With HSE06+D3(BJ), we obtain for ordered Li2Se0.25S0.75 (#221) (remark: doubtful: it includes the strain energy of another functional's geometry) an enthalpy of mixing ΔH_mix from the Fm-3m end members Li2S and Li2Se of 5.265 meV atom⁻¹.